CaCN₂ (space group P6₃/mmc, #194)
functional: DFT-r2SCAN
volume of the unit cell (8 atoms): 116.6 Å³
volume per atom: 14.57 Å³

spinel Sn₃N₄
functional: DFT-r2SCAN
volume of the unit cell (56 atoms): 740.2 Å³

CsGaP (space group Immm, #71)
functional: r²SCAN+rVV10
volume of the unit cell: 386.2 Å³
number of atoms in the cell: 12

BaSr₂In₄O₉ (space group R32, #155)
functional: SevenNet-l3i5 (machine-learned potential)
volume of the unit cell (hexagonal axes, 48 atoms): 745.1 Å³

Mg₂Hf₂Ti (space group I4/mmm, #139)
functional: mBEEF
volume of the unit cell (10 atoms): 207.3 Å³
volume per atom: 20.73 Å³

LiMn₂TiO₆ (space group P1, #1)
functional: r²SCAN+U
volume of the unit cell: 97.90 Å³
number of formula units Z: 1

ordered Na₀.₅Li₀.₅I (space group Pmn2₁, #31)
functional: DFT-r2SCAN
volume of the unit cell: 294.2 Å³
number of atoms in the cell: 8
volume per atom: 36.78 Å³

Cs₂Cu₃F₈ (space group C2/m, #12)
functional: DFT-r2SCAN
volume of the unit cell (26 atoms): 459.9 Å³

NaGd(SO4)2 (space group P21/m)
functional: DFT-r2SCAN
volume of the unit cell (24 atoms): 310.1 Å³

dhcp Pd
functional: DFT-r2SCAN
volume of the unit cell (4 atoms): 59.78 Å³

rutile-type ZrO₂
functional: DFT-HSE06
volume of the unit cell: 76.51 Å³
number of formula units Z: 2
volume per atom: 12.75 Å³

CaAuAg (space group Imm2, #44)
functional: DFT-r2SCAN
volume of the unit cell: 270.9 Å³
number of atoms in the cell: 12